In1 Zn3 in Pm-3m, No. 221; PET-OMat-S (machine-learned potential); conventional cell volume (4 atoms) 72.38 Å³